First-principles data

| formula | symmetry | functional | energy above competing phases [meV/atom] |
|---|---|---|---|
| SrCeGd11Cu3O24 | #1 | DFT-HSE06 | 67 |